DFT results

[r2SCAN+D4] BiCuTe2 (Pnma): density = 7.34 g/cm³, energy above competing phases = 47 meV/atom